Crystal	Space group	Case	experimental value	Theory	Remark	Result
ZrWGe	P-62m	-	-	revTPSS	doubtful: it includes the strain energy of another functional's geometry	formation energy from the elements -0.46 eV per atom
Tl2GeI2Cl2	No. 139	-	-	r²SCAN+rVV10	-	NN Ge–Cl separation 2.57 Å; NN Ge–I separation 2.99 Å; NN Tl–I separation 3.43 Å
LiN3	No. 12	neutral Vac_Li defect, Li-rich	-	r²SCAN	-	formation energy before relaxation 4.63 eV; variation of the total magnetic moment 1 μB
V6GaAl5	No. 71	-	-	r²SCAN	-	C11 174 GPa; C12 61.2 GPa; C13 64.3 GPa; C22 240 GPa; C23 110 GPa; C33 154 GPa
K2Te3	Pnma	Se substituting for Te (6-fold site), 1 in 24	-	HSE	-	computed largest gap near EF 1.187 eV; computed HOMO-LUMO gap 1.187 eV
AuTiF6	C2/m	-	-	r²SCAN+U+rVV10	-	NN Ti–F separation 1.82 Å; NN Au–F separation 2.10 Å
Y2Ag2SeS3	Cm	at 300 K	-	r²SCAN	-	third- to second-order force ratio F3/F2 in percent at classical thermal displacements 23; percentage of the inverse lifetime of heat-carrying phonons due to four-phonon collisions 13; coherence contribution to lattice thermal conductivity in percent 12
CaMg6NiO8	P4/mmm	-	-	r²SCAN+U	-	electron effective mass 4.90 m_e
Ge2ON2	No. 36	O_i defect	-	HSE	-	(0/-2) defect level above the top of the valence band 2.82 eV; (0/-2) defect level below the bottom of the conduction band 1.61 eV
HfFe4Al8	I4/mmm	-	-	r²SCAN	-	shear modulus of elasticity 95.8 GPa; E 231 GPa; transverse contraction ratio 0.21; calculated density 5.64 g/cc; K 132 GPa; AU 0.34
Fr3AlH6	No. 225	-	-	r²SCAN	-	electric field gradient Vzz at Al 0.00 ×10²¹ V/m²; electric field gradient Vzz at H 0.61 ×10²¹ V/m²; η of the EFG at H 0.00; size of the H NMR quadrupolar coupling CQ 0.042 MHz; max. NQR freq. (H) 0.032 MHz
Tl3V2F7	I4/mmm	-	-	HSE	-	computed min. direct gap 1.98 eV; computed fundamental gap including spin–orbit effects 1.78 eV
bilayer with YOBr on top of PtTe2	-	-	-	r²SCAN+rVV10	-	interlayer binding energy per unit area 11.5 meV/Å²; interlayer distance 3.75 Å; interface dipole potential step -0.115 eV
χ-WCo3	-	-	-	r²SCAN	-	DOS within ~0.4 eV of EF 0.607 states/eV per atom; spin polarisation of the electronic states near the Fermi level -2.87 %; maximum spin magnetic moment on a single atom 0.731 μB
Y2ZrGa9	No. 123	-	-	r²SCAN	-	intensity reflection coefficient at 450 nm 67 %; intensity reflection coefficient at 550 nm 67 %; intensity reflection coefficient at 633 nm 66 %; intensity reflection coefficient at 650 nm 66 %
Zn2Ga3Al6	R-3m	-	-	r²SCAN	-	K0 80 GPa
ordered Ga2Te1.5Se1.5	No. 1	under 6 GPa	-	HSE	-	computed smallest direct gap 1.775 eV
Ba2FeTaO6	No. 123	-	-	GGA-PBEsol	not the ground state	volume 13.1 A^3/atom
BaV2TeO8	P21/c	interstitial H	-	r²SCAN with HSE06 band edges	-	zero-phonon line for hole capture in charge state 0 1.94 eV; relaxation energy E_rel (hole capture, initial charge 0) 0.82 eV; mean phonon energy ħω for hole capture at q = 0 86 meV; Eem (radiative h⁺ capture, initial charge 0) 1.12 eV; spectral width of the emission at T = 300 K (h⁺ capture, initial q = 0) 0.65 eV
ScZrAuZn	No. 99	-	-	GGA-PBEsol	-	softest optical mode frequency at q = 0 (negative if unstable) 90.56 1/cm
SnO2	No. 12	-	SnO2 (P42/mnm): thermal conductivity = 0.302 W/(cm K), or 30.2 W/(m K) (ceramic, 310.5 K, 98 wt% SnO2, bulk density 6.56 g/cm3)	GGA-PBEsol	-	softest optical mode frequency at q = 0 (negative if unstable) 103.3 1/cm; lattice thermal conductivity (κxx + κyy + κzz)/3 at 300 K 24.27 W/mK; mean phonon thermal conductivity κph at 300 K, excluding phonon-isotope scattering 25.16 W/mK
CaZn2As2	No. 164	O_As defect	-	HSE	-	(+1/-1) defect level above the top of the valence band 0.66 eV; (+1/-1) defect level below the bottom of the conduction band 0.62 eV
IrSb3S6	No. 11	T = 300 K	-	r²SCAN+rVV10	-	50% quantile of the κL-weighted phonon frequency distribution for a 100 nm grain size 59 1/cm; 90% quantile of the κL-weighted phonon frequency distribution for a 100 nm grain size 120 1/cm
Na3UGe2Se6	No. 12	-	-	r²SCAN+rVV10	-	electric field gradient Vzz at Ge -1.03 ×10²¹ V/m²; η of the EFG at Ge 0.03; size of the Ge NMR quadrupolar coupling CQ 4.88 MHz; max. NQR freq. (Ge) 0.813 MHz
Cu2OSe	I-42d	-	-	PET-OMat-S (machine-learned potential)	-	softest optical mode frequency at q = 0 (negative if unstable) 33.05 1/cm
SrPd2Zn4	No. 136	-	-	r²SCAN	-	size of the Pd NMR quadrupolar coupling CQ 194 MHz; max. NQR freq. (Pd) 57.1 MHz; electric field gradient Vzz at Zn 4.77 ×10²¹ V/m²; η of the EFG at Zn 0.31; size of the Zn NMR quadrupolar coupling CQ 14.1 MHz; max. NQR freq. (Zn) 4.14 MHz
Mo4IrPt3	No. 38	-	-	r²SCAN+SOC	-	DOS within ~0.2 eV of EF 0.554 states/eV per atom
K3BAs2	No. 15	T = 300 K	-	r²SCAN+rVV10	-	κ_lat 0.79 W/mK; lattice contribution to thermal conductivity in the isotopically pure limit 0.80 W/mK; lattice thermal conductivity at a grain size of 100 nm 0.65 W/mK; lattice thermal diffusivity (D_lat) 0.64 mm²/s; volumetric heat capacity at constant volume 1.24 MJ/(m³ K); heat-capacity-weighted phonon–phonon linewidth in per cent of frequency 5.0
rocksalt ZrN	No. 225	uniaxial strain ε = -1.2% along [001]	unstrained ZrN (NaCl type, Fm-3m): band gap = 0 eV (a metal, no gap)	r²SCAN	-	computed band gap Eg 0.00 eV
Ga2B4N5As	No. 156	-	-	r²SCAN+rVV10	-	volume 10.5 A^3/atom
zincblende InAs	-	-	-	HSE06 with spin-orbit coupling	-	HSE06+SOC band gap 0.13 eV; E_inv (HSE06, negative for inverted bands) 0.13 eV
Pm-3m ScAl3(100) on C2/c V2Se9(110)	-	-	-	r²SCAN+rVV10	this method failed a lab check: work of separation	interface separation energy 1.65 J m⁻²